crystal; space group; system; method; remark; result
W₄Zn₃CdO₁₆; P2, No. 3; -; PBEsol; -; static dielectric constant ε0 19
In3Al2P3As2; R3m; -3.6% biaxial strain in the (0001) plane, other dimensions held; r2SCAN; -; calculated energy gap 1.0 eV
MnRaCl₅; Cc, No. 9; -; r2SCAN+U+rVV10; -; "electron DOS effective mass 9.3 mₑ; effective density of states in the conduction band at room temperature 7.1e+20 per cm³; spacing of the two lowest conduction bands in the spin channel of the CBM 0.00 eV; effective hole mass 3.9 mₑ; hole DOS mass mdh 9.3 mₑ; effective density of states in the valence band at room temperature 7.1e+20 per cm³"
Hf₀.₇Ta₀.₃O₂.₁₅ in contact with 4H-SiC; -; -; r2SCAN with hybrid band edges; "a learned potential made the glass; this method failed a lab check: barrier for electrons"; Ec(Hf₀.₇Ta₀.₃O₂.₁₅) - Ec(4H-SiC) 0.557 eV
HfZr2Pd4As4; Pm; -; r2SCAN; -; "n(Hf 5d) per atom summed over filled states 3.0; occupied Hf 5d band center relative to the Fermi level -3.20 eV; n(Zr 4d) per atom summed over filled states 3.0; occupied Zr 4d band center relative to the Fermi level -2.97 eV; n(Pd 4d) per atom summed over filled states 9.2; occupied Pd 4d band center relative to the Fermi level -3.72 eV"
MnAlPa2O8; C2/m; -; r2SCAN; -; "average Bader volume per Mn atom 9.4 Å3; average Bader volume per Al atom 3.7 Å3; average Bader volume per Pa atom 15.5 Å3; average Bader volume per O atom 13.5 Å3"
MgZrPtAu; F-43m; -; r2SCAN; -; "average Bader volume per Mg atom 5.6 Å3; average Bader volume per Zr atom 13.3 Å3; average Bader volume per Pt atom 27.4 Å3; average Bader volume per Au atom 25.8 Å3"
Ta₂Hf₃C₄; P3̄m1, No. 164; partner: Cu(111), face: (0 0 1); r2SCAN+rVV10; -; adhesion energy per unit area on Cu(111) calculated with r2SCAN+rVV10 4.55 J m-2